compound & symmetry & theory & result \\
\hline
PbHgSSe & Pmm2 & PET-MAD-S 1.6 (machine-learned potential) & unit cell volume (4 atoms) 109.9 Å³ \\
ZrTiN$_2$ & P4/mmm & DFT (r2SCAN) & unit cell volume 43.69 Å³; number of formula units Z 1; volume per atom 10.92 Å³ \\